Calculated properties

r2SCAN with HSE06 band edges gives a Zn dopant on a Sn site (ZnSn) in rutile SnO$_{2}$ (P4$_{2}$/mnm) a double acceptor level (2−/−) above E$_{v}$ of 1.64 eV and a double acceptor level (2−/−) below E$_{c}$ of 1.20 eV.

r2SCAN with HSE06 band edges gives an Er dopant on a Hg site (ErHg) in aktashite (Cu$_{6}$Hg$_{3}$As$_{4}$S$_{12}$) (remark: further charges may be stable; 4f levels left out) a transition level (−/+) above E$_{v}$ of 0.95 eV and a transition level (−/+) below E$_{c}$ of 0.30 eV.

DFT-HSE06 gives a F dopant on an O site (FO) in monoclinic AlNbO$_{4}$ (C2/m) (4i Wyckoff site with reduced coordinates (0.14, 0, 0.03)) a donor level (0/+) above E$_{v}$ of 3.93 eV and a donor level (0/+) below E$_{c}$ of 1.18 eV.

DFT-HSE06 gives an Ag-on-Ga antisite defect (AgGa) in chalcopyrite AgGaSe$_{2}$ an acceptor level (−/0) above E$_{v}$ of 0.43 eV, an acceptor level (−/0) below E$_{c}$ of 1.01 eV, a double acceptor level (2−/−) above E$_{v}$ of 0.91 eV and a double acceptor level (2−/−) below E$_{c}$ of 0.53 eV.

DD-RSH-CAM gives a vacancy on the Ag sublattice (VAg) in Ag$_{2}$Ga$_{2}$Te$_{3}$Se (C2) an acceptor level (−/0) above E$_{v}$ of 0.03 eV and an acceptor level (−/0) below E$_{c}$ of 1.54 eV.

r2SCAN with HSE06 band edges predicts that O on N's site in rock-salt YN (Fm-3m) (remark: further charges may be stable; Its formation energy is below zero at every Fermi level, so either the crystal takes up this defect in bulk, or a competing phase that would limit it isn't listed) has a donor level (0/+) above E$_{v}$ of 1.10 eV and a donor level (0/+) below E$_{c}$ of 0.00 eV.

DFT-r2SCAN gives C on O's site next to Zr on Si's site in α-quartz SiO2 (P3221) (remark: C_O–Zr_Si(-1) has rearranged away from the named sites) an acceptor level (−/0) above E$_{v}$ of 3.22 eV.

DD-RSH-CAM gives N on Te's site in Ag2SnTe2S (Cmc21) an acceptor level (−/0) above E$_{v}$ of 0.19 eV and an acceptor level (−/0) below E$_{c}$ of 0.51 eV.

r2SCAN+rVV10 with HSE06 band edges gives Br vacancy in CuAlBr4 (P-42c) (remark: further charges may be stable) a transition level (−/+) above E$_{v}$ of 1.86 eV and a transition level (−/+) below E$_{c}$ of 2.12 eV.

r2SCAN with HSE06 band edges gives an Al-on-Ca antisite defect (AlCa) in CaAl$_{2}$O(BO$_{3}$)$_{2}$ (R-3c) a donor level (0/+) above E$_{v}$ of 5.15 eV, a donor level (0/+) below E$_{c}$ of 1.44 eV, an acceptor level (−/0) above E$_{v}$ of 5.77 eV and an acceptor level (−/0) below E$_{c}$ of 0.82 eV.

DFT-HSE06 gives a N-on-B antisite defect (NB) in Ga$_{7}$BN$_{8}$ (Cm) a double acceptor level (2−/−) above E$_{v}$ of 3.11 eV and a double acceptor level (2−/−) below E$_{c}$ of 0.31 eV.

r2SCAN with HSE06 band edges predicts that an Al dopant on a Si site (AlSi) in wurtzite-derived ZnSiN$_{2}$ (remark: further charges may be stable) has an acceptor level (−/0) above E$_{v}$ of 0.68 eV and an acceptor level (−/0) below E$_{c}$ of 4.17 eV.